Computed values

* CaZnAsI [R-3m]: r²SCAN+rVV10 unit cell volume (hexagonal axes) 651.6 Å³, number of atoms in the cell 24